DFT results

Q: What does GFN1-xTB (tight binding) give for Ga2Al5P7 (space group Imm2)?
A: The cell volume V is 607.8 Å³, the number of atoms in the cell is 28 and the volume per atom is 21.71 Å³.

Task: estimate the r2SCAN result for CaLaCuS$_{3}$ (space group Cmcm, #63).
Answer: volume of the conventional unit cell 541.0 Å³ and number of formula units Z 4

Q: What does r2SCAN give for Mn$_{4}$CoSb$_{2}$ (space group I4/mcm, #140)?
A: The unit cell volume (28 atoms) is 497.0 Å³.

Task: estimate the r2SCAN result for AlB2-type tantalum diboride (space group P6/mmm, #191).
Answer: conventional cell volume 27.34 Å³ and number of formula units Z 1